Calculated properties

- LiAlSi<sub>2</sub>O<sub>6</sub> in C222: r2SCAN density 2.38 g/cm³, energy above competing phases 9 meV/atom, cohesive energy 6.18 eV/atom; vs observed: LiAlSi2O6 (spodumene, C2/c): density 3.18 g/cm³ (natural gem)